First-principles data

Calculations on RhAsS [#29] with r2SCAN+rVV10 yield a total spin moment per formula unit of 0.00 μB.
Calculations on the calcium molybdenum oxide Ca3Mo2O7 [#36] with r2SCANh yield a total spin moment per formula unit of 0.00 μB.
With r2SCAN, we obtain for Ca2Tl5Bi intermetallic [#139] a total spin moment per formula unit of 0.00 μB.
Calculations on the copper fluoride Cu5F14 [#2] with r2SCAN yield a total spin moment per formula unit of 1.00 μB.
Calculations on the calcium zinc phosphide Ca2Zn2P3 [#12] with r2SCAN yield a total spin moment per formula unit of 0.00 μB.
With r2SCAN, we obtain for Li2CuSn intermetallic [#216] a total spin moment per formula unit of 0.00 μB.
Calculations on Ac2TlIn intermetallic [#221] with r2SCAN+rVV10 yield a total spin moment per formula unit of 0.00 μB.
With PBE, we obtain for Ni3Sc3SbAs2 [#189] a total spin moment per formula unit of 0.00 μB.
With PBEsol, we obtain for MnGa4 intermetallic [#229] a total spin moment per formula unit of 0.00 μB.
Calculations on the potassium thallium copper chloride KTl2CuCl5 [#72] with r2SCAN+rVV10 yield a total spin moment per formula unit of 0.00 μB.
Calculations on defect chalcopyrite cadmium gallium telluride [#82] with HSE06+D3 yield a total spin moment per formula unit of 0.00 μB.
Calculations on low-barium disilicate with r2SCAN yield a total spin moment per formula unit of 0.00 μB.